Calculated properties

r2SCAN+rVV10 with HSE06 band edges predicts that the AlGa3N4(010) [wurtzite (11-20)]/TiP2S6(100) heterojunction has an Ev(AlGa3N4) - Ev(TiP2S6) of 0.09 eV and an Ec(AlGa3N4) - Ec(TiP2S6) of 1.50 eV. r2SCAN+rVV10 with HSE06 band edges gives the PrOBr(001)/AlAs(100) heterojunction (remark: 4f levels left out) an Ev(PrOBr) - Ev(AlAs) of -2.75 eV and an Ec(PrOBr) - Ec(AlAs) of 0.65 eV. r2SCAN+rVV10 with HSE06 band edges predicts that the SrS(100)/CaMg2Sb2(10-11) heterojunction has an Ev(SrS) - Ev(CaMg2Sb2) of -2.07 eV and an Ec(SrS) - Ec(CaMg2Sb2) of 0.173 eV. r2SCAN+rVV10 with HSE06 band edges gives the BeSe(100)/BaTiF6(10-10) heterojunction an Ev(BeSe) - Ev(BaTiF6) of 5.93 eV and an Ec(BeSe) - Ec(BaTiF6) of 2.63 eV. HSE06 hybrid DFT gives the InGaP2(100) [zincblende (110)]/cubic CdS(110) heterojunction (remark: not checked against measurements) an Ev(InGaP2) - Ev(CdS) of 1.00 eV and an Ec(InGaP2) - Ec(CdS) of 0.69 eV. r2SCAN+rVV10 with HSE06 band edges predicts that the Cs2HgO2(001)/hexagonal MoTe2(0001) heterojunction has an Ev(Cs2HgO2) - Ev(MoTe2) of 0.197 eV and an Ec(Cs2HgO2) - Ec(MoTe2) of 2.40 eV. r2SCAN+rVV10 with HSE06 band edges predicts that Pnma NdRhO3(001) on P-3m1 Er2O2Se(01-11) (remark: 4f levels left out) has an Ev(NdRhO3) - Ev(Er2O2Se) of -0.88 eV and an Ec(NdRhO3) - Ec(Er2O2Se) of -1.60 eV. r2SCAN+rVV10 with HSE06 band edges predicts that the InGaP2(100) [zincblende (110)]/Ba2In2O5(100) heterojunction has an Ev(InGaP2) - Ev(Ba2In2O5) of 1.18 eV and an Ec(InGaP2) - Ec(Ba2In2O5) of 0.78 eV. r2SCAN+rVV10 with HSE06 band edges gives the Ge(110)/InGaAs2(112) [zincblende (110)] heterojunction, coincidence cell 3 (remark: not checked against measurements) an Ev(Ge) - Ev(InGaAs2) of 0.39 eV and an Ec(Ge) - Ec(InGaAs2) of 0.50 eV. r2SCAN+rVV10 with HSE06 band edges gives I4/mmm Ba2ZrS4(001) on Cm InGa3N4(010) [wurtzite (11-20)] an Ev(Ba2ZrS4) - Ev(InGa3N4) of 0.09 eV and an Ec(Ba2ZrS4) - Ec(InGa3N4) of -0.74 eV. r2SCAN+rVV10 with HSE06 band edges predicts that the CaMoO4(001)/Si(100) heterojunction has an Ev(CaMoO4) - Ev(Si) of -3.56 eV and an Ec(CaMoO4) - Ec(Si) of 0.148 eV. r2SCAN+rVV10 with HSE06 band edges gives the ferroelectric orthorhombic ZrO2(110)/Se(10-10) heterojunction an Ev(ZrO2) - Ev(Se) of -1.96 eV and an Ec(ZrO2) - Ec(Se) of 1.97 eV. r2SCAN+rVV10 with HSE06 band edges predicts that the Cu2SiS3(010)/SiO2(100) [I-42d] heterojunction has an Ev(Cu2SiS3) - Ev(SiO2) of 4.53 eV and an Ec(Cu2SiS3) - Ec(SiO2) of -0.789 eV. r2SCAN+rVV10 with HSE06 band edges predicts that P42/mnm GeO2(100) on P4/nmm BaHBr(001) has an Ev(GeO2) - Ev(BaHBr) of -2.26 eV and an Ec(GeO2) - Ec(BaHBr) of -2.59 eV. r2SCAN+rVV10 with HSE06 band edges predicts that the Ge(110)/SiGe(110) heterojunction, coincidence cell 2 (remark: this method missed its lab check) has an Ev(Ge) - Ev(SiGe) of 0.40 eV and an Ec(Ge) - Ec(SiGe) of 0.06 eV. HSE06 hybrid DFT predicts that F-43m AlSb(110) on I-42d CuAlTe2(110), fit 2 (remark: this method missed its lab check) has an Ev(AlSb) - Ev(CuAlTe2) of 0.33 eV and an Ec(AlSb) - Ec(CuAlTe2) of -0.22 eV. r2SCAN+rVV10 with HSE06 band edges gives the CaO(100)/GeSe(100) heterojunction an Ev(CaO) - Ev(GeSe) of -1.86 eV and an Ec(CaO) - Ec(GeSe) of 2.12 eV. r2SCAN+rVV10 with HSE06 band edges predicts that the trigonal La2O3(01-11)/BaCu2S2(101) heterojunction has an Ev(La2O3) - Ev(BaCu2S2) of -2.33 eV and an Ec(La2O3) - Ec(BaCu2S2) of 0.910 eV. r2SCAN+rVV10 with HSE06 band edges gives P21 Te2O5(100) on R-3m CaGa2As2(10-14) an Ev(Te2O5) - Ev(CaGa2As2) of -3.32 eV and an Ec(Te2O5) - Ec(CaGa2As2) of -0.387 eV. r2SCAN+rVV10 with HSE06 band edges predicts that the SiSe2(110)/NbBO4(110) heterojunction has an Ev(SiSe2) - Ev(NbBO4) of 2.99 eV and an Ec(SiSe2) - Ec(NbBO4) of 1.34 eV. r2SCAN+rVV10 with HSE06 band edges gives the Si3Ge(110) [diamond structure (100)]/MoSe2(0001) heterojunction an Ev(Si3Ge) - Ev(MoSe2) of 0.613 eV and an Ec(Si3Ge) - Ec(MoSe2) of 0.0367 eV. r2SCAN+rVV10 with HSE06 band edges predicts that the AlInP2(100) [zincblende (110)]/Ba2ZrO4(001) heterojunction has an Ev(AlInP2) - Ev(Ba2ZrO4) of 1.36 eV and an Ec(AlInP2) - Ec(Ba2ZrO4) of -1.06 eV. r2SCAN+rVV10 with HSE06 band edges gives the NiF2(100)/Ca4Sb2O(001) heterojunction an Ev(NiF2) - Ev(Ca4Sb2O) of -3.55 eV and an Ec(NiF2) - Ec(Ca4Sb2O) of 1.07 eV. r2SCAN+rVV10 with HSE06 band edges predicts that the Zr3GeO8(001)/c-BN(100) heterojunction has an Ev(Zr3GeO8) - Ev(BN) of -2.14 eV and an Ec(Zr3GeO8) - Ec(BN) of -2.22 eV. r2SCAN+rVV10 with HSE06 band edges predicts that Fm-3m AgCl(111) on P-3m1 MgBr2(0001) has an Ev(AgCl) - Ev(MgBr2) of 1.47 eV and an Ec(AgCl) - Ec(MgBr2) of -1.63 eV. r2SCAN+rVV10 with HSE06 band edges predicts that the cubic C(110)/Te(10-10) heterojunction has an Ev(C) - Ev(Te) of -1.57 eV and an Ec(C) - Ec(Te) of 3.33 eV. r2SCAN+rVV10 with HSE06 band edges predicts that the AlGaAs2(100) [zincblende (110)]/CuBr(110) heterojunction (remark: not checked against measurements) has an Ev(AlGaAs2) - Ev(CuBr) of 0.73 eV and an Ec(AlGaAs2) - Ec(CuBr) of 0.29 eV. r2SCAN+rVV10 with dielectric-dependent hybrid r2SCAN band edges gives I-42d CdSnP2(110) on I-42d ZnGeAs2(110) (remark: not checked against measurements) an Ev(CdSnP2) - Ev(ZnGeAs2) of -0.40 eV and an Ec(CdSnP2) - Ec(ZnGeAs2) of -0.09 eV. r2SCAN+rVV10 with HSE06 band edges predicts that P-4m2 AlInAs2(100) [zincblende (110)] on Fd-3m Bi2Sn2O7(110) has an Ev(AlInAs2) - Ev(Bi2Sn2O7) of 1.62 eV. r2SCAN+rVV10 with HSE06 band edges predicts that the cubic CdS(110)/RbDyO2(0001) heterojunction (remark: 4f levels left out) has an Ev(CdS) - Ev(RbDyO2) of -1.68 eV and an Ec(CdS) - Ec(RbDyO2) of -4.60 eV. r2SCAN+rVV10 with HSE06 band edges predicts that the RbLaO2(0001)/InGaO3(0001) heterojunction has an Ev(RbLaO2) - Ev(InGaO3) of 2.92 eV and an Ec(RbLaO2) - Ec(InGaO3) of 4.37 eV. r2SCAN+rVV10 with HSE06 band edges predicts that the AlInAs2(112) [zincblende (110)]/BaAgSb(11-20) heterojunction has an Ev(AlInAs2) - Ev(BaAgSb) of -0.994 eV and an Ec(AlInAs2) - Ec(BaAgSb) of 0.0492 eV.